Computed values

A (110) slab of BeTe in F-43m, no. 216 was studied in band alignment (HSE06, as a correction to r2SCAN+rVV10), where its limiting barrier from CdTe by HSE06 equals -0.07 eV, its barrier for holes from CdTe by HSE06 at the most stable face equals -0.07 eV and its barrier for electrons from CdTe by HSE06 at the most stable face equals 1.19 eV.